Compound, Symmetry, Method, Result
A15 Mo3Pt, -, EAM (force field), volume of the unit cell (Z = 2) 128.3 Å³
A15 V3Pb, Pm-3n, PBEsol, conventional cell volume 121.8 Å³; number of formula units Z 2
CaCu2SiS4, I-42m, SevenNet-l3i5 (machine-learned potential), unit cell volume (Z = 2) 319.2 Å³; volume per atom 19.95 Å³
InBN2, Cm, PBE, cell volume (16 atoms) 166.2 Å³
CaNbNO2, I4/mcm, LDA, conventional cell volume (Z = 4) 235.1 Å³
HoSF, P4/nmm, PBEsol, unit-cell volume 94.10 Å³; number of atoms in the cell 6
spinel ZnSc2O4, -, LDA, cell volume (56 atoms) 636.2 Å³; volume per atom 11.36 Å³
Ca8BiPTe4Br2, C222, PBEsol, unit cell volume (32 atoms) 951.8 Å³
Pb2MgSnTe4, R-3m, HSE06, "cell volume V (hexagonal axes, 24 atoms) 764.7 Å³"
Ge2Bi2S2Te3, R3m, rev-vdW-DF2, volume of the unit cell (hexagonal axes) 772.3 Å³; number of atoms in the cell 27
Sc2YN3, P-3m1, MACE-MPA-0 (machine-learned potential), unit-cell volume (Z = 1) 75.75 Å³
Na5CrBr8, Cmmm, r2SCAN+rVV10, unit-cell volume (Z = 2) 778.4 Å³